{"formula": "melt-quenched amorphous Hf0.64Si0.3Ti0.06O2", "xc": "r²SCAN+rVV10", "remark": "a learned potential made the glass", "vibrational entropy at room temperature [k_B per atom]": 2.20, "ZPVE [meV per atom]": 79.0}
{"formula": "amorphous Sn56Mg23Zn16W5 oxide", "xc": "r²SCAN+rVV10", "remark": "a learned potential made the glass", "vibrational entropy at room temperature [k_B per atom]": 2.37, "ZPVE [meV per atom]": 68.3}
{"formula": "melt-quenched amorphous As22Ge31S26Se21", "xc": "r²SCAN+rVV10", "remark": "a learned potential made the glass", "vibrational entropy at room temperature [k_B per atom]": 4.27, "ZPVE [meV per atom]": 33.2}
{"formula": "melt-quenched amorphous Se85Si15", "xc": "r²SCAN+rVV10", "remark": "a learned potential made the glass", "vibrational entropy at room temperature [k_B per atom]": 4.86, "ZPVE [meV per atom]": 31.3}
{"formula": "a-Co5Cu30Ir13Ti52", "xc": "r2SCAN", "remark": "a learned potential made the glass; some cells are partly ordered", "vibrational entropy at room temperature [k_B per atom]": 4.01, "ZPVE [meV per atom]": 32.1}
{"formula": "melt-quenched amorphous Si0.8Zr0.2O2", "xc": "r²SCAN+rVV10", "remark": "a learned potential made the glass; the cells have voids", "vibrational entropy at room temperature [k_B per atom]": 1.88, "ZPVE [meV per atom]": 97.0}
{"formula": "a-Fe33.3Zr66.7", "xc": "r2SCAN", "remark": "a learned potential made the glass", "vibrational entropy at room temperature [k_B per atom]": 4.57, "ZPVE [meV per atom]": 25.9}
{"formula": "a-B22C7Fe71", "xc": "r2SCAN", "remark": "a learned potential made the glass", "vibrational entropy at room temperature [k_B per atom]": 2.81, "ZPVE [meV per atom]": 53.8}
{"formula": "melt-quenched amorphous Si0.67Al0.33OxNy (N/(N+O) = 0.38)", "xc": "r²SCAN+rVV10", "remark": "a learned potential made the glass", "vibrational entropy at room temperature [k_B per atom]": 1.46, "ZPVE [meV per atom]": 103}
{"formula": "melt-quenched amorphous SiO2-TiO2-Al2O3-ZrO2 (26 mol% TiO2, 6.2 mol% ZrO2 and 4.2 mol% Al2O3, balance SiO2)", "xc": "r²SCAN+rVV10", "remark": "a learned potential made the glass", "vibrational entropy at room temperature [k_B per atom]": 1.85, "ZPVE [meV per atom]": 94.2}
{"formula": "melt-quenched amorphous In11S82Sn7", "xc": "r²SCAN+rVV10", "remark": "a learned potential made the glass", "vibrational entropy at room temperature [k_B per atom]": 3.96, "ZPVE [meV per atom]": 39.4}
{"formula": "a-Al12Mo51Y20Zr17", "xc": "r2SCAN", "remark": "a learned potential made the glass", "vibrational entropy at room temperature [k_B per atom]": 4.26, "ZPVE [meV per atom]": 29.4}
{"formula": "melt-quenched amorphous La2O3/TiO2-doped ZrO2 (11.7 mol% La2O3 and 6.7 mol% TiO2)", "xc": "r²SCAN+rVV10", "remark": "a learned potential made the glass", "vibrational entropy at room temperature [k_B per atom]": 2.42, "ZPVE [meV per atom]": 65.0}
{"formula": "melt-quenched amorphous Ge25S17Sb5Te53", "xc": "r²SCAN+rVV10", "remark": "a learned potential made the glass", "vibrational entropy at room temperature [k_B per atom]": 5.26, "ZPVE [meV per atom]": 24.9}
{"formula": "melt-quenched amorphous Zr0.92La0.08O1.96", "xc": "r²SCAN+rVV10", "remark": "a learned potential made the glass", "vibrational entropy at room temperature [k_B per atom]": 2.31, "ZPVE [meV per atom]": 66.9}
{"formula": "amorphous Hf54Si24Sr11Zr11 oxide", "xc": "r²SCAN+rVV10", "remark": "a learned potential made the glass", "vibrational entropy at room temperature [k_B per atom]": 2.33, "ZPVE [meV per atom]": 74.8}